DFT results

Bi$_{2}$MgTe$_{4}$ (bismuth magnesium telluride) (space group R$\bar{3}$m) was studied in vdW-DF-cx, where its density equals 7.10 g/cm³ and its energy above competing phases equals 2 meV/atom.